Computed values

SrGe₂B₂O₈ (space group Pnma, no. 62) / DFT (r2SCAN) / Sr-projected ⟨ω_ph⟩: 132 1/cm / Ge-projected ⟨ω_ph⟩: 312 1/cm / B-projected ⟨ω_ph⟩: 814 1/cm / O-projected ⟨ω_ph⟩: 525 1/cm
ordered Ga₀.₄Al₀.₆P₀.₂Sb₀.₈ (space group R3m, no. 160) / DFT (PBEsol) (remark: without LO-TO splitting) / highest phonon wavenumber at q = 0 (without LO–TO splitting): 411 1/cm
ordered Sn₀.₅Si₀.₅C₃ (space group Amm2, no. 38), +2% uniaxial strain along [010] / rSCAN / calculated band gap: 0.0 eV
scandium copper silicide (ScCuSi) (space group P6₃mc, no. 186) / hybrid DFT (HSE06) / calculated band gap: 0.0 eV
indium selenide (InSe) (space group C2/m, no. 12), +2% uniaxial strain along [100], other dimensions held / HSE06+D3 / calculated E_g (direct): 1.978 eV / E_strain: 3.523 meV per atom / uniaxial normal stress (compression negative): 2.002 GPa [experiment: unstrained InSe (rhombohedral, R3m): smallest direct gap = 1.35 eV]
LaCu (space group Pnma) / DFT (r2SCAN) / electron-phonon coupling strength: 0.46 / Σλ_ν/λ for the three lowest phonon branches (ν = 1–3): 30 % / superconducting critical temperature T_c: 0.37 K / anisotropic T_c: 0.41 K / McMillan T_c: 0.43 K / Tc (Allen-Dynes): 0.44 K
intermetallic Hf₅Co₆Zn (space group Immm, no. 71) / DFT (r2SCAN) / shortest Hf–Co bond length: 2.63 Å / shortest Co–Zn bond length: 2.74 Å
LaMoO4 (space group C2/c) / DFT (r2SCAN) / maximum local magnetic moment: 0.44 μ_B / saturation magnetization: 0.00 T / energy change from FM to the most stable non-FM ordering: -2 meV per magnetic atom
intermetallic LaY₂Pt (space group Pnma, no. 62) / DFT (r2SCAN) / avg. Bader charge (La): 0.84 e / avg. Bader charge (Y): 0.96 e / avg. Bader charge (Pt): -2.75 e
intermetallic Zr₃Fe₂Co (space group Cmmm, no. 65) / DFT (r2SCAN) / unscreened Drude ħω_p: 5.02 eV / lowest bare plasma energy over all polarisations: 4.73 eV / lowest plasmon energy: 16.53 eV / α_s (opaque sample): 45 % / luminous transmittance of a 10 nm thick film: 21 % / width of the hyperbolic region: 0.00 eV
lithium germanide (Li₅Ge) (space group R32, no. 155) / optB88-vdW / volume: 16 Å³/atom
KYSSe (space group R3m, no. 160) / PET-OMat-S (machine-learned potential) / formation enthalpy: -1.8 eV/atom
C₄H₄BrN₂NaO₃ (space group C2/c, no. 15), vacancy on the O sublattice, site 8f at 0.15 0.12 0.37 / hybrid DFT (HSE06) / (+/0) CTL above the VBM: 0.22 eV / (+/0) CTL below the CBM: 4.25 eV / (0/−) CTL above the VBM: 4.17 eV / (0/−) CTL below the CBM: 0.30 eV
BeO, Ti migration by the interstitial mechanism, wurtzite, charge +2, unpaired electrons: 2 / DFT (r2SCAN) (remark: this method missed its lab check) / migration energy within the (0 0 1) plane: 1.21 eV
In₃AsSe₆ (space group P1̄, no. 2) / r2SCAN+rVV10 / elastic modulus c24: -3.8 GPa / elastic modulus c25: 2.1 GPa / elastic modulus c26: -5.1 GPa / elastic modulus c34: 8.3 GPa / elastic modulus c35: 2.8 GPa / elastic modulus c36: -6.5 GPa
cadmium aluminum oxide (CdAl₄O₇) (space group C2/c, no. 15) / DFT (r2SCAN) / maximum polar-mode LO frequency ω_LO: 988 1/cm